formula & symmetry & theory & result & observed \\
\hline
CuCa3Ba & Cmcm & PBE & density 2.74 g/cm³; energy above competing phases 36 meV/atom; cohesive energy 2.26 eV/atom; states at Fermi level 1.10 per eV per atom & - \\
Bi2TlO4Br & P4/mmm & vdW-DF-cx & density 9.22 g/cm³; energy above competing phases -1 meV/atom & - \\
manganese dioxide & C2/m & r2SCAN+U & density 3.60 g/cm³; energy above competing phases 32 meV/atom & MnO2 (phase not stated): density 5.02 g/cm³ \\
TaSeS & P63mc & r2SCAN+D4 & density 7.63 g/cm³; energy above competing phases 1 meV/atom; states at Fermi level 0.50 per eV per atom & - \\
TlMnF3 & Pm-3m & r2SCAN & density 6.94 g/cm³; energy above competing phases -25 meV/atom; cohesive energy 4.13 eV/atom & density 6.79 g/cm³ (cubic perovskite) \\
PtRhRu & I4mm & r2SCAN & density 15.60 g/cm³; cohesive energy 5.84 eV/atom; states at Fermi level 0.86 per eV per atom & - \\
cubic perovskite AgNiF3 & Pm-3m & r2SCAN+U & density 6.03 g/cm³; energy above competing phases 20 meV/atom & - \\
AlGa2Te3 & Cm & r2SCAN+rVV10 & density 4.94 g/cm³; cohesive energy 3.32 eV/atom & - \\
CaSiH6 & C2/c & PBE & density 1.77 g/cm³; energy above competing phases 45 meV/atom; cohesive energy 2.68 eV/atom & - \\
PdRhZr2 & P4/mmm & r2SCAN & density 8.99 g/cm³; energy above competing phases 90 meV/atom; cohesive energy 5.92 eV/atom; states at Fermi level 0.90 per eV per atom & - \\
Sn3TlRb2I9 & P4/mmm & optB86b-vdW & density 4.48 g/cm³; energy above competing phases 99 meV/atom & - \\
Au3Ba2Na & Cmmm & r2SCAN & density 8.44 g/cm³; cohesive energy 3.18 eV/atom; states at Fermi level 0.555 per eV per atom & - \\